DFT results

[r2SCAN] CsPdAlF6 (Pnma): constant-volume specific heat capacity at 298 K = 0.491 J/(g K)
[PET-OMat-S (machine-learned potential)] (1 1 0)-oriented tetragonal In2TaTi3 surface (P4/mmm, No. 123), d_slab = 4.6 Å: surface energy per unit area = 1.45 J/m2
[SevenNet-0 (machine-learned potential)] cubic Cs4NbO12Ta3 (Im-3m, No. 229): longitudinal wave velocity of the polycrystalline aggregate = 6.420 km s⁻¹, isotropic aggregate VS = 3.783 km s⁻¹, elastic-constant Debye temperature TD = 514.4 K
[PBEsol] Ca3PbF8 (Pm-3m), +1.6% biaxial strain in the (001) plane, other dimensions held: ε(0) = 12.7